Simulation summary

Within hybrid DFT (HSE06), La4Ti3O12 (R-3) is found to have a total spin moment per formula unit of 0.00 μB. Ag2CoAl3 (P3m1) was studied in DFT (PBEsol) (remark: another spin order may be lower), where its total spin moment per formula unit equals 0.88 μB. Within DFT (r2SCAN), Ag3CrF6 (R-3) (remark: the magnetic order is undecided) is found to have a total spin moment per formula unit of 3.0 μB. RbMnCoAs2 (P4/mmm) was studied in DFT (r2SCAN), where its total spin moment per formula unit equals 0.00 μB. NaLaOsH6 (F-43m) was studied in DFT (r2SCAN), where its total spin moment per formula unit equals 0.00 μB. Within r²SCAN+U, Gd2Mo2O7 (I41/a) is found to have a total spin moment per formula unit of 18.00 μB. Within hybrid DFT (HSE06), InTiSbO6 (P42nm) is found to have a total spin moment per formula unit of 0.00 μB. RbLaRu2O6 (P4/mmm) was studied in DFT (r2SCAN) (remark: another spin order may be lower), where its total spin moment per formula unit equals 4.04 μB. LiLa2CoO6 (R-3) was studied in DFT (r2SCAN), where its total spin moment per formula unit equals 2.0 μB. K2NiSb2 (Cmmm) was studied in DFT (r2SCAN), where its total spin moment per formula unit equals 0.00 μB. HfSnVS6 (P312) was studied in r²SCAN+D3(BJ) (remark: another spin order may be lower), where its total spin moment per formula unit equals 1.00 μB. Within hybrid DFT (HSE06), CaSnO3 (R-3) is found to have a total spin moment per formula unit of 0.00 μB. Within hybrid DFT (HSE06), SrReO3 (Pm-3m) is found to have a total spin moment per formula unit of 0.00 μB. Within HISS, CoPtAl2 (P1) (remark: another spin order may be lower) is found to have a total spin moment per formula unit of 1.30 μB. MnFe2SiGe (Pm) was studied in HSEsol (remark: another spin order may be lower), where its total spin moment per formula unit equals 8.58 μB. Ca3Ag8PdV16O48 (P4) was studied in r²SCANh, where its total spin moment per formula unit equals 0.00 μB. Within DFT (r2SCAN), La3MgIn2 (P4/mmm) is found to have a total spin moment per formula unit of 0.4 μB. CoIr2S5 (C2/m) was studied in r²SCAN+rVV10, where its total spin moment per formula unit equals 0.00 μB. Li4Be2P2S (I4/mmm) was studied in DFT (r2SCAN), where its total spin moment per formula unit equals 0.00 μB. MnCoNi2 (Pmmm) was studied in DFT-LDA (remark: another spin order may be lower), where its total spin moment per formula unit equals 5.47 μB. Within DFT (PBEsol), TlGaF4 (P4/mbm) is found to have a total spin moment per formula unit of 0.00 μB. Within DFT-LDA, PtNi3 (R-3m) is found to have a total spin moment per formula unit of 2.21 μB.